DFT results

| Formula | Space group | Method | Result |
|---|---|---|---|
| FrIF2 | R-3m | r²SCAN | unit cell volume (hexagonal axes) 418.0 Å³; number of atoms in the cell 12 |
| Ba2Co6P5 | I4/mmm | PBE | unit cell volume (26 atoms) 421.7 Å³; volume per atom 16.22 Å³ |
| Zn3Te2O | Cmc21 | PBEsol | unit cell volume (Z = 4) 504.1 Å³ |
| Fr4TeSe | P4/mmm | r2SCAN+rVV10 | unit cell volume 334.9 Å³; number of formula units Z 1; volume per atom 55.81 Å³ |
| Ag2Zn2GeSiTe6 | P21 | r²SCAN | unit cell volume 744.0 Å³; number of atoms in the cell 24 |
| Sr2LaTaAs4 | C2/m | MACE-MPA-0 (machine-learned potential) | unit cell volume 427.3 Å³; number of formula units Z 2 |
| CaPtO3 | Cmcm | optB88-vdW | unit cell volume 232.4 Å³; number of atoms in the cell 20; volume per atom 11.62 Å³ |
| Sm4Cr3P6 | R-3m | PBE | unit cell volume (hexagonal axes, 39 atoms) 902.1 Å³; volume per atom 23.13 Å³ |
| Sc3Mn2Sn7 | Cmmm | PBE | unit cell volume (24 atoms) 560.4 Å³ |
| SrGe3Si | I4mm | r²SCAN | unit cell volume 216.6 Å³; number of atoms in the cell 10; volume per atom 21.66 Å³ |
| RaAl2H6 | R3m | PET-MAD-S 1.6 (machine-learned potential) | unit cell volume (hexagonal axes, Z = 3) 513.4 Å³ |
| ZrTi3As4 | P3m1 | r²SCAN | unit cell volume 144.6 Å³; number of formula units Z 1 |